Ba2P2S6 [P21/c]
functional: r²SCAN+rVV10
Ba-site V$_{zz}$: 4.65 ×10²¹ V/m²
η$_{Q}$(Ba): 0.94
magnitude of the Ba quadrupole coupling constant: 26.5 MHz
max. NQR freq. (Ba): 15.1 MHz
P-site V$_{zz}$: -0.71 ×10²¹ V/m²
η$_{Q}$(P): 0.77